Simulation summary

Compound & Symmetry & Theory & Remark & Result \\
\hline
CaBi2Se2S2 & R-3m & r2SCAN & - & magnetic moment 0.00 μB/formula unit \\
cubic NaClO4 & P-43m & r2SCAN & - & total magnetization 0.00 μB per formula unit \\
cubic Cr3Si & Fm-3m & LDA & doubtful; another spin order may be lower & net moment per formula unit 1.17 μB \\
monoclinic LiBiSi2O6 & C2/c & HSE06 & - & total magnetization 0.00 μB per formula unit \\
orthorhombic Mn5Pd3 & Cmmm & r2SCAN & - & total magnetic moment per formula unit 3.07 μB \\
rhombohedral MgVO2 & R-3m & HSE06 & - & total magnetization 0.00 μB per formula unit \\
monoclinic Cs2SiS3 & C2/m & r2SCAN+rVV10 & - & total spin moment 0.00 μB/formula unit \\
cubic Sc2MnFeO6 & Fm-3m & PBE & another spin order may be lower & magnetic moment 5.08 μB/formula unit \\
trigonal Ni2SBr2 & P-3m1 & r2SCAN+rVV10 & - & net moment per formula unit 0.00 μB \\
hexagonal V4SnGeC2 & P-6m2 & r2SCAN & - & total spin moment per formula unit 0.59 μB \\
monoclinic Ga2MoO6 & C2 & r2SCAN & - & magnetic moment 0.00 μB/formula unit \\
tetragonal Ir3Pt5P3 & I41md & PBEsol & - & net moment per formula unit 0.00 μB \\
monoclinic GaTiO3 & C2/m & r2SCAN & - & M_tot per f.u. 0.00 Bohr magnetons \\
orthorhombic Fe2CoCuB4 & Imm2 & r2SCAN & another spin order may be lower & magnetic moment 2.23 μB/formula unit \\
trigonal Li2Sr2Sn2Te5 & P-3m1 & r2SCAN+rVV10 & - & total magnetic moment 0.00 μB/formula unit \\
FeTiAs & P-62m & LDA & other calculations of this phase find no net moment & net magnetic moment 1.39 μB per formula unit \\
Mn3Ge & Pm-3m & revPBE & other calculations of this phase find no net moment & total spin moment per formula unit 5.76 μB \\
cubic CoIrGa2 & Fm-3m & r2SCAN & - & total spin moment 0.00 μB/formula unit \\
triclinic CsTl3Sn4S6 & P-1 & r2SCAN+rVV10 & - & total magnetic moment per formula unit 0.00 μB \\
triclinic C42H22O2N6S8 & P-1 & rev-vdW-DF2 & - & net moment 0.00 μB/formula unit \\
CsK2LiSe4 & I4/mcm & r2SCAN & - & net magnetic moment 0.00 μB per formula unit \\
CoNbO3 & R-3 & PBEsol & not the ground state & total magnetic moment per formula unit 2.0 μB \\
tetragonal PtAu & P4/mmm & r2SCAN & - & total spin moment per formula unit 0.00 μB \\
triclinic CrZrSe3F & P-1 & r2SCAN+rVV10 & the magnetic order is undecided & total magnetization 3.01 μB per formula unit \\